We ran r2SCAN with spin–orbit coupling on electrons in C4H6ClLiN2 (space group Pca21) (remark: The electrons are so heavy that they may hop rather than move in bands, which the calculation assumes) and found that its peak relaxation-time-normalized power factor at 300 K is 3.7 ×10¹⁰ W/(m K² s), its peak relaxation-time-normalized power factor at 600 K is 5.6 ×10¹⁰ W/(m K² s) and its peak relaxation-time-normalized power factor at 900 K is 6.7 ×10¹⁰ W/(m K² s). When mobile electrons in YAsSe (space group No. 62) is calculated with r2SCAN with spin–orbit coupling (remark: The undoped crystal's own electrons and holes change the coefficient by 10 μV/K or more up to 10¹⁹ per cm³ at 300 K, up to 10¹⁹ at 600 K and up to 10²⁰ at 900 K, and the second set's often at heavier doping and lower temperature too. Those values hang on the gap, and on giving electrons and holes the same relaxation time. r2SCAN usually makes a gap too narrow), the peak relaxation-time-normalized power factor at 600 K is 60 ×10¹⁰ W/(m K² s) and the peak relaxation-time-normalized power factor at 900 K is 87 ×10¹⁰ W/(m K² s). We ran HSE06 with spin–orbit coupling on holes in Ba2OSe (space group P4/nmm) and found that its peak relaxation-time-normalized power factor at 300 K is 14 ×10¹⁰ W/(m K² s), its peak relaxation-time-normalized power factor at 600 K is 35 ×10¹⁰ W/(m K² s) and its peak relaxation-time-normalized power factor at 900 K is 52 ×10¹⁰ W/(m K² s). We ran HSE06 with spin–orbit coupling on positive charge carriers (holes) in CsMo3S3 (space group No. 176) and found that its peak relaxation-time-normalized power factor at 600 K is 1.7 ×10¹⁰ W/(m K² s) and its peak relaxation-time-normalized power factor at 900 K is 0.61 ×10¹⁰ W/(m K² s). We ran r2SCAN with spin–orbit coupling on positive charge carriers (holes) in calcium cyanate (CaC2O2N2) (space group No. 161) and found that its peak relaxation-time-normalized power factor at 300 K is 22 ×10¹⁰ W/(m K² s), its peak relaxation-time-normalized power factor at 600 K is 20 ×10¹⁰ W/(m K² s) and its peak relaxation-time-normalized power factor at 900 K is 19 ×10¹⁰ W/(m K² s). When positive charge carriers (holes) in AgCu2PS4 (space group No. 31) is calculated with HSE06 with spin–orbit coupling, the highest power factor normalised by the relaxation time at 300 K with a Seebeck coefficient of magnitude no less than 100 microvolts per K is 3.7 ×10¹⁰ W/(m K² s). When positive charge carriers (holes) in Ba2Ag2HfSe5 (space group No. 12) is calculated with r2SCAN with spin–orbit coupling (remark: The undoped crystal's own electrons and holes change the coefficient by 10 μV/K or more up to 10¹⁸ per cm³ at 600 K and up to 10¹⁹ at 900 K, and the second set's often at heavier doping and lower temperature too. Those values, of which some even have their sign reversed, hang on the gap, and on giving electrons and holes the same relaxation time. r2SCAN usually makes a gap too narrow. HSE06 gives these bands a gap of 0.85 eV), the peak relaxation-time-normalized power factor at 300 K is 3.1 ×10¹⁰ W/(m K² s), the peak relaxation-time-normalized power factor at 600 K is 8.2 ×10¹⁰ W/(m K² s) and the peak relaxation-time-normalized power factor at 900 K is 15 ×10¹⁰ W/(m K² s). When mobile electrons in Al2Se5 (space group No. 12) is calculated with HSE06 with spin–orbit coupling, the highest power factor normalised by the relaxation time at 300 K with a Seebeck coefficient of magnitude no less than 100 microvolts per K is 11 ×10¹⁰ W/(m K² s). When mobile electrons in AgTaTeO6 (space group No. 163) is calculated with HSE06 with spin–orbit coupling, the peak relaxation-time-normalized power factor at 300 K is 10 ×10¹⁰ W/(m K² s), the peak relaxation-time-normalized power factor at 600 K is 21 ×10¹⁰ W/(m K² s) and the peak relaxation-time-normalized power factor at 900 K is 30 ×10¹⁰ W/(m K² s). We ran r2SCAN with spin–orbit coupling on mobile electrons in Zn2Ta2O7 (space group No. 15) and found that its peak relaxation-time-normalized power factor at 300 K is 6.2 ×10¹⁰ W/(m K² s), its peak relaxation-time-normalized power factor at 600 K is 11 ×10¹⁰ W/(m K² s) and its peak relaxation-time-normalized power factor at 900 K is 12 ×10¹⁰ W/(m K² s). When mobile electrons in beta-tellurium(I) iodide is calculated with HSE06 with spin–orbit coupling, the peak relaxation-time-normalized power factor at 300 K is 8.7 ×10¹⁰ W/(m K² s), the peak relaxation-time-normalized power factor at 600 K is 19 ×10¹⁰ W/(m K² s) and the peak relaxation-time-normalized power factor at 900 K is 29 ×10¹⁰ W/(m K² s). When mobile electrons in SrYGa3O7 (space group No. 35) is calculated with HSE06 with spin–orbit coupling, the peak relaxation-time-normalized power factor at 300 K is 2.6 ×10¹⁰ W/(m K² s), the peak relaxation-time-normalized power factor at 600 K is 7.1 ×10¹⁰ W/(m K² s) and the peak relaxation-time-normalized power factor at 900 K is 13 ×10¹⁰ W/(m K² s). When positive charge carriers (holes) in BaCuSi2P3 (space group No. 11) is calculated with HSE06 with spin–orbit coupling, the peak relaxation-time-normalized power factor at 300 K is 5.5 ×10¹⁰ W/(m K² s), the peak relaxation-time-normalized power factor at 600 K is 16 ×10¹⁰ W/(m K² s) and the peak relaxation-time-normalized power factor at 900 K is 26 ×10¹⁰ W/(m K² s). When mobile electrons in borcarite Ca4Mg[B4O6(OH)6](CO3)2 is calculated with r2SCAN with spin–orbit coupling, the peak relaxation-time-normalized power factor at 300 K is 4.9 ×10¹⁰ W/(m K² s), the peak relaxation-time-normalized power factor at 600 K is 7.1 ×10¹⁰ W/(m K² s) and the peak relaxation-time-normalized power factor at 900 K is 7.1 ×10¹⁰ W/(m K² s). When mobile electrons in BaSr(CO3)2 (space group No. 15) is calculated with HSE06 with spin–orbit coupling, the peak relaxation-time-normalized power factor at 300 K is 7.6 ×10¹⁰ W/(m K² s), the peak relaxation-time-normalized power factor at 600 K is 17 ×10¹⁰ W/(m K² s) and the peak relaxation-time-normalized power factor at 900 K is 22 ×10¹⁰ W/(m K² s). When mobile electrons in dysprosium oxide telluride (Dy2O2Te) (space group No. 139) is calculated with r2SCAN with spin–orbit coupling (remark: The undoped crystal's own electrons and holes change the coefficient by 10 μV/K or more up to 10¹⁸ per cm³ at 900 K, and the second set's often at heavier doping and lower temperature too. Those values hang on the gap, and on giving electrons and holes the same relaxation time. r2SCAN usually makes a gap too narrow. In the DFT code and without spin-orbit coupling, HSE06 gives these bands a gap of 1.68 eV), the peak relaxation-time-normalized power factor at 300 K is 11 ×10¹⁰ W/(m K² s), the peak relaxation-time-normalized power factor at 600 K is 22 ×10¹⁰ W/(m K² s) and the peak relaxation-time-normalized power factor at 900 K is 33 ×10¹⁰ W/(m K² s).